First-principles data

According to r²SCAN+rVV10, InSmBa2Se5 (No. 36) has a unit cell volume (36 atoms) of 1084 Å³ and a volume per atom of 30.10 Å³.
According to BEEF-vdW, Sc2MgTe4 (No. 166) has a unit cell volume (hexagonal axes, 21 atoms) of 642.9 Å³.
According to DFT (PBE), Ru2WZr3Si3 (No. 38) has a unit cell volume of 293.0 Å³, a number of formula units Z of 2 and a volume per atom of 16.28 Å³.
According to DFT (r2SCAN), TmNiGa2 (Cmcm) has a unit cell volume of 263.0 Å³, a number of atoms in the cell of 16 and a volume per atom of 16.44 Å³.
According to r²SCAN+U, V2ZnCuO6 (No. 9) has a unit cell volume (80 atoms) of 968.8 Å³ and a volume per atom of 12.11 Å³.
At the DFT-LDA level, In2Ga3AsBi4 (No. 160) shows a unit cell volume (hexagonal axes) of 933.8 Å³, a number of formula units Z of 3 and a volume per atom of 31.13 Å³.
According to HSE06+D3, BaICl (P63/mmc) has a unit cell volume of 206.1 Å³ and a number of atoms in the cell of 6.
At the DFT (r2SCAN) level, LuMg2RuO6 (P1) shows a unit cell volume of 224.8 Å³ and a number of formula units Z of 2.
At the DFT (PBEsol) level, Hf3TiN4 (P4/mmm) shows a unit cell volume of 87.77 Å³ and a number of formula units Z of 1.
According to DFT (r2SCAN), Hf3Nb2Si3 (P63/mcm) has a unit cell volume of 279.0 Å³ and a number of atoms in the cell of 16.
At the SevenNet-0 (machine-learned potential) level, IrTi2B2 (No. 127) (remark: doubtful: it relaxed to a cell whose proportions differ from the given one's by over 8%) shows a unit cell volume of 112.3 Å³ and a number of atoms in the cell of 10.
According to DFT (PBEsol), AlFeTi (No. 107) has a unit cell volume (6 atoms) of 80.01 Å³.